According to r2SCAN+rVV10 with HSE06 band edges, an O_F center in orthorhombic CH10AlFN2O6P2 in Cmcm (remark: further charges may be stable) has a ZPL (e⁻ capture at q = 0) of 4.64 eV, a lattice relaxation energy for electron capture by the 0 charge state of 1.66 eV, a mean phonon energy Eph for capture of an electron by the 0 charge state of 85 meV, a Huang–Rhys factor (lower bound) for electron capture in the 0 charge state of 19.5, a classical barrier for electron capture by multiphonon emission at a center of charge 0 of 1.34 eV and an Eem (radiative e⁻ capture, initial charge 0) of 2.98 eV.
At the r2SCAN with HSE06 band edges level, interstitial H in orthorhombic Y2W3O12 in Pbcn shows a ZPL energy for hole capture by the -1 charge state of 4.16 eV, an E_rel (h⁺ capture at q = -1) of 2.39 eV, an emission maximum assuming radiative hole capture by a center of charge -1 of 1.77 eV and an emission linewidth at 300 K for hole capture by the -1 charge state of 0.91 eV.
At the r2SCAN+rVV10 with HSE06 band edges level, a Tb atom occupying an Ag lattice site in tetragonal AgAl3As2Te2 in P-4m2 (remark: further charges may be stable) shows a ZPL energy for hole capture by the +1 charge state of 0.93 eV, an E_rel (h⁺ capture at q = +1) of 0.10 eV, an emission maximum assuming radiative hole capture by a center of charge +1 of 0.83 eV and an emission linewidth at 300 K for hole capture by the +1 charge state of 0.17 eV.
At the r2SCAN with HSE06 band edges level, a Bi_Ga center in GaN (remark: further charges may be stable) shows a ZPL energy for hole capture by the 0 charge state of 1.96 eV, an E_rel (h⁺ capture at q = 0) of 0.51 eV, a mean phonon energy ħω for hole capture at q = 0 of 65 meV, a HR factor S, lower limit (h⁺ capture, charge state 0) of 7.9, a classical hole capture barrier (q = 0) of 1.01 eV and an emission maximum assuming radiative hole capture by a center of charge 0 of 1.44 eV.
At the r2SCAN with HSE06 band edges level, S vacancy in Ag2Ga2TeS3 in C2 (site 4c at 0.25 0.71 0.7) (remark: further charges may be stable) shows a ZPL energy for hole capture by the -1 charge state of 1.48 eV, an E_rel (h⁺ capture at q = -1) of 0.22 eV, a mean phonon energy ħω for hole capture at q = -1 of 24 meV, a classical hole capture barrier (q = -1) of 1.82 eV, an emission maximum assuming radiative hole capture by a center of charge -1 of 1.26 eV and an emission linewidth at 300 K for hole capture by the -1 charge state of 0.26 eV.
At the r2SCAN with HSE06 band edges level, a V_O center in monoclinic Dy2O3 (Wyckoff position 4i (0.03, 0, 0.66)) shows a ZPL energy for hole capture by the +1 charge state of 3.67 eV, an E_rel (h⁺ capture at q = +1) of 1.33 eV, a mean phonon energy ħω for hole capture at q = +1 of 41 meV, a HR factor S, lower limit (h⁺ capture, charge state +1) of 32.1, a classical hole capture barrier (q = +1) of 1.04 eV and an emission maximum assuming radiative hole capture by a center of charge +1 of 2.35 eV.
At the r2SCAN with HSE06 band edges level, an O_i center in Ruddlesden-Popper Ca3O7Ti2 shows a ZPL energy for hole capture by the -2 charge state of 2.44 eV, an E_rel (h⁺ capture at q = -2) of 1.18 eV, a mean phonon energy ħω for hole capture at q = -2 of 48 meV, a HR factor S, lower limit (h⁺ capture, charge state -2) of 24.7, a classical hole capture barrier (q = -2) of 0.34 eV and an emission maximum assuming radiative hole capture by a center of charge -2 of 1.26 eV.
According to r2SCAN+rVV10 with HSE06 band edges, a Te_Sb center in chalcostibite CuS2Sb in Pnma (remark: further charges may be stable) has a ZPL energy for hole capture by the -1 charge state of 0.89 eV, an E_rel (h⁺ capture at q = -1) of 0.24 eV, a mean phonon energy ħω for hole capture at q = -1 of 18 meV, a HR factor S, lower limit (h⁺ capture, charge state -1) of 13.2, a classical hole capture barrier (q = -1) of 0.45 eV and an emission maximum assuming radiative hole capture by a center of charge -1 of 0.66 eV.
According to r2SCAN with HSE06 band edges, P on Si's site in Cu2CdSiSe3S in Cm has a ZPL energy for hole capture by the 0 charge state of 1.24 eV, an E_rel (h⁺ capture at q = 0) of 0.29 eV, a mean phonon energy ħω for hole capture at q = 0 of 22 meV, a HR factor S, lower limit (h⁺ capture, charge state 0) of 13.5, a classical hole capture barrier (q = 0) of 0.78 eV and an emission maximum assuming radiative hole capture by a center of charge 0 of 0.95 eV.
At the r2SCAN with HSE06 band edges level, a Mg_In center in wolframite-type InO4Ta shows a ZPL (e⁻ capture at q = 0) of 4.26 eV, a lattice relaxation energy for electron capture by the 0 charge state of 1.34 eV, a mean phonon energy Eph for capture of an electron by the 0 charge state of 54 meV, a Huang–Rhys factor (lower bound) for electron capture in the 0 charge state of 25.0, a classical barrier for electron capture by multiphonon emission at a center of charge 0 of 1.59 eV and an Eem (radiative e⁻ capture, initial charge 0) of 2.92 eV.
At the r2SCAN+rVV10 with HSE06 band edges level, an O_Bi center in monoclinic ordered Ca3BiAs0.5P0.5 in P21/c shows a ZPL energy for hole capture by the 0 charge state of 1.04 eV, an E_rel (h⁺ capture at q = 0) of 0.54 eV, a mean phonon energy ħω for hole capture at q = 0 of 23 meV, a HR factor S, lower limit (h⁺ capture, charge state 0) of 23.8, a classical hole capture barrier (q = 0) of 0.12 eV and an emission maximum assuming radiative hole capture by a center of charge 0 of 0.50 eV.
At the r2SCAN with HSE06 band edges level, a Na_Hf center in monoclinic F13Hf2Na5 in C2/m shows a ZPL (e⁻ capture at q = -2) of 4.81 eV, a lattice relaxation energy for electron capture by the -2 charge state of 0.90 eV, a mean phonon energy Eph for capture of an electron by the -2 charge state of 44 meV, a classical barrier for electron capture by multiphonon emission at a center of charge -2 of 4.27 eV, an Eem (radiative e⁻ capture, initial charge -2) of 3.92 eV and an emission linewidth at 300 K for electron capture by the -2 charge state of 0.56 eV.
According to r2SCAN with HSE06 band edges, a Li_Sr center in monoclinic ordered Sr0.2Ca0.8O in C2/m (remark: further charges may be stable) has a ZPL (e⁻ capture at q = 0) of 4.25 eV, a lattice relaxation energy for electron capture by the 0 charge state of 0.92 eV, a mean phonon energy Eph for capture of an electron by the 0 charge state of 52 meV, a Huang–Rhys factor (lower bound) for electron capture in the 0 charge state of 17.7, a classical barrier for electron capture by multiphonon emission at a center of charge 0 of 2.99 eV and an Eem (radiative e⁻ capture, initial charge 0) of 3.33 eV.
At the r2SCAN with HSE06 band edges level, a Cl_O center in monoclinic O17P6Sr2 in P21 (Wyckoff position 2a (0.46, 0.52, 0.56)) shows a ZPL energy for hole capture by the -1 charge state of 3.82 eV, an E_rel (h⁺ capture at q = -1) of 1.74 eV, a mean phonon energy ħω for hole capture at q = -1 of 55 meV, a classical hole capture barrier (q = -1) of 0.63 eV, an emission maximum assuming radiative hole capture by a center of charge -1 of 2.09 eV and an emission linewidth at 300 K for hole capture by the -1 charge state of 0.82 eV.
According to r2SCAN with HSE06 band edges, O vacancy in MgGa2O4 in P4122 (site 8d at 0.01 0.26 0.75) (remark: further charges may be stable) has a ZPL energy for hole capture by the +1 charge state of 2.81 eV, an E_rel (h⁺ capture at q = +1) of 1.55 eV, a mean phonon energy ħω for hole capture at q = +1 of 43 meV, a HR factor S, lower limit (h⁺ capture, charge state +1) of 35.7, a classical hole capture barrier (q = +1) of 0.26 eV and an emission maximum assuming radiative hole capture by a center of charge +1 of 1.27 eV.
According to r2SCAN with HSE06 band edges, Co on Ge's site in GeS2 in I-42d has a ZPL (e⁻ capture at q = 0) of 2.36 eV, a lattice relaxation energy for electron capture by the 0 charge state of 0.41 eV, a mean phonon energy Eph for capture of an electron by the 0 charge state of 40 meV, a Huang–Rhys factor (lower bound) for electron capture in the 0 charge state of 10.2, a classical barrier for electron capture by multiphonon emission at a center of charge 0 of 2.33 eV and an Eem (radiative e⁻ capture, initial charge 0) of 1.95 eV.
According to r2SCAN with HSE06 band edges, a Ni_Mg center in tetragonal Ag2MgS4Si in I-4 (remark: further charges may be stable) has a ZPL energy for hole capture by the -1 charge state of 2.01 eV, an E_rel (h⁺ capture at q = -1) of 0.22 eV, a mean phonon energy ħω for hole capture at q = -1 of 39 meV, a HR factor S, lower limit (h⁺ capture, charge state -1) of 5.7, a classical hole capture barrier (q = -1) of 3.55 eV and an emission maximum assuming radiative hole capture by a center of charge -1 of 1.78 eV.
At the r2SCAN with HSE06 band edges level, a Co atom occupying a Nd lattice site in tetragonal NdBi2O4I in P4/mmm (remark: further charges may be stable) shows a ZPL (e⁻ capture at q = 0) of 1.26 eV, a lattice relaxation energy for electron capture by the 0 charge state of 0.70 eV, a mean phonon energy Eph for capture of an electron by the 0 charge state of 48 meV, a Huang–Rhys factor (lower bound) for electron capture in the 0 charge state of 14.6, a classical barrier for electron capture by multiphonon emission at a center of charge 0 of 0.11 eV and an Eem (radiative e⁻ capture, initial charge 0) of 0.56 eV.
At the r2SCAN with HSE06 band edges level, a N_Cl center in monoclinic CCl2N2Sr2 in C2/m (remark: further charges may be stable) shows a ZPL (e⁻ capture at q = 0) of 2.94 eV, a lattice relaxation energy for electron capture by the 0 charge state of 1.31 eV, a mean phonon energy Eph for capture of an electron by the 0 charge state of 23 meV, a Huang–Rhys factor (lower bound) for electron capture in the 0 charge state of 57.0, a classical barrier for electron capture by multiphonon emission at a center of charge 0 of 0.50 eV and an Eem (radiative e⁻ capture, initial charge 0) of 1.63 eV.
At the r2SCAN+rVV10 with HSE06 band edges level, a Co_Zn center in tetragonal AlCuTe4Zn2 in I-42m shows a ZPL energy for hole capture by the -1 charge state of 1.29 eV, an E_rel (h⁺ capture at q = -1) of 0.13 eV, a mean phonon energy ħω for hole capture at q = -1 of 21 meV, a HR factor S, lower limit (h⁺ capture, charge state -1) of 6.1, a classical hole capture barrier (q = -1) of 2.57 eV and an emission maximum assuming radiative hole capture by a center of charge -1 of 1.16 eV.
At the r2SCAN with HSE06 band edges level, a Zn_Ga center in orthorhombic BaF5Ga in P212121 (remark: further charges may be stable; Its formation energy is below zero at every Fermi level, so either the crystal takes up this defect in bulk, or a competing phase that would limit it isn't listed) shows a ZPL (e⁻ capture at q = 0) of 4.92 eV, a lattice relaxation energy for electron capture by the 0 charge state of 1.69 eV, a mean phonon energy Eph for capture of an electron by the 0 charge state of 59 meV, a Huang–Rhys factor (lower bound) for electron capture in the 0 charge state of 28.8, a classical barrier for electron capture by multiphonon emission at a center of charge 0 of 1.54 eV and an Eem (radiative e⁻ capture, initial charge 0) of 3.23 eV.
At the r2SCAN with HSE06 band edges level, an As_Si center in monoclinic KP3Si2 in C2/c (8f site at (0.22, 0.44, 0.63)) shows a ZPL energy for hole capture by the 0 charge state of 1.39 eV, an E_rel (h⁺ capture at q = 0) of 0.16 eV, a mean phonon energy ħω for hole capture at q = 0 of 40 meV, a HR factor S, lower limit (h⁺ capture, charge state 0) of 3.9, a classical hole capture barrier (q = 0) of 2.41 eV and an emission maximum assuming radiative hole capture by a center of charge 0 of 1.23 eV.
At the r2SCAN+rVV10 with HSE06 band edges level, a V_Se center in bulk Janus 3R-MoSSe shows a ZPL energy for hole capture by the -1 charge state of 0.76 eV, an E_rel (h⁺ capture at q = -1) of 0.09 eV, a mean phonon energy ħω for hole capture at q = -1 of 24 meV, a HR factor S, lower limit (h⁺ capture, charge state -1) of 3.7, a classical hole capture barrier (q = -1) of 1.25 eV and an emission maximum assuming radiative hole capture by a center of charge -1 of 0.67 eV.
At the HSE06 level, P on S's site in zinc-blende CdS in F-43m shows a ZPL (e⁻ capture at q = 0) of 1.25 eV, a lattice relaxation energy for electron capture by the 0 charge state of 0.43 eV, a mean phonon energy Eph for capture of an electron by the 0 charge state of 25 meV, a Huang–Rhys factor (lower bound) for electron capture in the 0 charge state of 17.3, a classical barrier for electron capture by multiphonon emission at a center of charge 0 of 0.39 eV and an Eem (radiative e⁻ capture, initial charge 0) of 0.82 eV.
According to r2SCAN with HSE06 band edges, an Al_Si center in orthorhombic AlNaO4Si in Pca21 (Wyckoff position 4a (0.22, 0.05, 0.37)) has a ZPL (e⁻ capture at q = 0) of 4.74 eV.
According to r2SCAN+rVV10 with HSE06 band edges, a F_S center in I-Cu2S4W has a ZPL energy for hole capture by the 0 charge state of 1.30 eV, an E_rel (h⁺ capture at q = 0) of 0.24 eV, a mean phonon energy ħω for hole capture at q = 0 of 30 meV, a HR factor S, lower limit (h⁺ capture, charge state 0) of 8.0, a classical hole capture barrier (q = 0) of 1.16 eV and an emission maximum assuming radiative hole capture by a center of charge 0 of 1.06 eV.
At the r2SCAN with HSE06 band edges level, a F_O center in trigonal AlO3Si in P-31m shows a ZPL energy for hole capture by the 0 charge state of 4.26 eV, an E_rel (h⁺ capture at q = 0) of 1.93 eV, a mean phonon energy ħω for hole capture at q = 0 of 61 meV, a HR factor S, lower limit (h⁺ capture, charge state 0) of 31.7, a classical hole capture barrier (q = 0) of 0.71 eV and an emission maximum assuming radiative hole capture by a center of charge 0 of 2.33 eV.
At the r2SCAN+rVV10 with HSE06 band edges level, an O_Sb center in cubic ordered Ga0.875Al0.125Sb in F-43m (Wyck. 16e, frac. coords [0.37, 0.37, 0.37]) (remark: further charges may be stable) shows a ZPL (e⁻ capture at q = +1) of 0.61 eV, a lattice relaxation energy for electron capture by the +1 charge state of 0.22 eV, a mean phonon energy Eph for capture of an electron by the +1 charge state of 16 meV, a Huang–Rhys factor (lower bound) for electron capture in the +1 charge state of 13.5, a classical barrier for electron capture by multiphonon emission at a center of charge +1 of 0.18 eV and an Eem (radiative e⁻ capture, initial charge +1) of 0.39 eV.
At the r2SCAN+rVV10 with HSE06 band edges level, F on S's site in SiSeS in C2/m shows a ZPL (e⁻ capture at q = +1) of 2.00 eV and a classical barrier for electron capture by multiphonon emission at a center of charge +1 of 0.04 eV.
According to DD-RSH-CAM, Mg on In's site in InAl3P4 in P-43m has a ZPL (e⁻ capture at q = 0) of 2.31 eV, a lattice relaxation energy for electron capture by the 0 charge state of 0.37 eV, a mean phonon energy Eph for capture of an electron by the 0 charge state of 38 meV, a Huang–Rhys factor (lower bound) for electron capture in the 0 charge state of 9.9, a classical barrier for electron capture by multiphonon emission at a center of charge 0 of 2.52 eV and an Eem (radiative e⁻ capture, initial charge 0) of 1.94 eV.
According to r2SCAN with HSE06 band edges, a W_i center in tetragonal CaO4W in I41/a (remark: further charges may be stable) has a ZPL (e⁻ capture at q = +3) of 3.36 eV, a lattice relaxation energy for electron capture by the +3 charge state of 0.96 eV, a mean phonon energy Eph for capture of an electron by the +3 charge state of 47 meV, a Huang–Rhys factor (lower bound) for electron capture in the +3 charge state of 20.4 and an Eem (radiative e⁻ capture, initial charge +3) of 2.40 eV.
At the r2SCAN+rVV10 with HSE06 band edges level, Se vacancy in PbSe in Cmcm (remark: further charges may be stable) shows a ZPL energy for hole capture by the 0 charge state of 0.84 eV, an E_rel (h⁺ capture at q = 0) of 0.29 eV, a mean phonon energy ħω for hole capture at q = 0 of 11 meV, a HR factor S, lower limit (h⁺ capture, charge state 0) of 26.5, a classical hole capture barrier (q = 0) of 0.26 eV and an emission maximum assuming radiative hole capture by a center of charge 0 of 0.55 eV.